* Zn4Si (Im-3m), on the lattice of Au4Si: r2SCAN+SOC theoretical band-gap energy 0.00 eV
* Sr2La2Sc2O7S (Cmmm): r2SCAN meta-GGA ΔEf -3.46 eV/atom
* YbBr2 (ytterbium dibromide) (Pbcn): r2SCAN+rVV10 average QTAIM atomic volume of Yb 17.1 Å³, average QTAIM atomic volume of Br 38.8 Å³
* V3Ir on ZnS(001): r2SCAN meta-GGA interface energy 1.38 J m-2
* TaBa2GeO6 (P4/mmm): DFT (PBEsol) second-order elastic constant C33 170.1 GPa, second-order elastic constant C44 89.59 GPa, ν_VRH 0.225, polycrystalline P-wave velocity 5.756 km/s, polycrystalline transverse sound velocity 3.429 km/s, θD^el 475.6 K
* TlGdW2O8 (C2/c): r2SCAN shifted to the HSE06 gap long-wavelength index of refraction 2.23, optical permittivity ε_opt 4.98, real part of the complex refractive index at 589 nm 2.30, optical anisotropy Δn in the long-wavelength limit 0.065, birefringence Δn at 589 nm 0.071, νd 24
* AlIr2NbCa (I-4m2): r2SCAN meta-GGA V/N 19.3 Å3/atom
* SnTiSe4 (P2/m): r2SCAN+rVV10 Fermi-level density of states 0.27 per eV per atom
* ScLaSi (I4/mmm), (101) slab, Si termination above Sc: r2SCAN meta-GGA workfunction 4.15 eV
* MgLiH3 (R3c), shear strain of +2.25% between the [11-20] and [1-100] directions: DFT-LDA average electronic part of the relative permittivity 4.154, static refractive index n(0) averaged over directions 2.038
* BiSF (P3m1): r2SCAN+rVV10 magnitude of e²qQ/h at the S site 7.52 MHz, highest-frequency S NQR line 3.76 MHz, Vzz(F) -4.58 ×10²¹ V/m², ηQ(F) 0.00
* Bi6Rh7Ca4 (Im-3m): r2SCAN meta-GGA crystallographic density Dx 9.89 g/cm^3, energy above the convex hull of competing phases -54 meV/atom, atomisation energy per atom 4.08 eV/atom, density of states at the Fermi energy 0.36 per eV per atom
* crystalline Ru3Be/a-HfSiO4 stack: r2SCAN meta-GGA (remark: a learned potential made the glass; this method failed its lab check) gate electrode EWF 4.733 eV
* CaIn2O4 (calcium indium oxide) (Fd-3m), temp. 600 K: r2SCAN meta-GGA cubic anharmonicity of the forces at classical thermal amplitudes as a percentage of the harmonic term 24, percentage contribution of four-phonon processes to the scattering of heat-carrying phonons 8, off-diagonal contribution to lattice thermal conductivity in percent 9
* VTaGaO6 (P42nm): r2SCAN+U magnitude of e²qQ/h at the Ta site 1280 MHz, highest-frequency Ta NQR line 274 MHz, Vzz(V) 7.45 ×10²¹ V/m², ηQ(V) 0.03, magnitude of e²qQ/h at the V site 9.36 MHz, highest-frequency V NQR line 2.01 MHz
* PuCuNaS3 (Cmcm): HSE06 hybrid DFT theoretical band-gap energy 1.18 eV
* Cs2PbCdBr6 (Fm-3m): r2SCAN+rVV10 energy above the ground-state hull 22 meV/atom, atomisation energy per atom 2.96 eV/atom, crystallographic density Dx 4.82 g/cm^3, formation energy E_f calculated with spin–orbit coupling (SOC) -1.443 eV/atom
* hexagonal Nd (0001) on top of tetragonal Cu2ZnGeS4 (110): r2SCAN+rVV10 d_min (film–substrate) 2.70 Å, interface dipole -1.77 eV
* La2MgIr3Si4 (P-4m2): r2SCAN meta-GGA ΔEf -0.92 eV/atom
* VW4Cr5 (P4/mmm): r2SCAN meta-GGA Fermi-level density of states 0.34 per eV per atom
* Tl3Co(NO2)6 (thallium(I) hexanitrocobaltate(III)) (Fm-3): r2SCAN+U N 2p orbital occupancy per atom 2.5, occupied N 2p band centre relative to the VBM -7.98 eV, O 2p orbital occupancy per atom 4.4, occupied O 2p band centre relative to the VBM -4.52 eV
* Cr3Ge (Pm-3n), +1% uniaxial strain along [111]: r2SCAN meta-GGA density of electronic states g(E) within roughly 0.2 eV on either side of the Fermi level 0.722 states/eV per atom, E_strained − E_unstrained 1.216 meV/atom, σ (uniaxial, tension positive) 3.404 GPa
* Cu4Pt4Ni5 (I4/m): r2SCAN meta-GGA net magnetization 0.35 T, spin polarization at EF -70 %
* UAcCeS6 (P-31c): r2SCAN+rVV10 average QTAIM atomic volume of Ce 18.5 Å³, average QTAIM atomic volume of Ac 26.2 Å³, average QTAIM atomic volume of U 18.3 Å³, average QTAIM atomic volume of S 32.4 Å³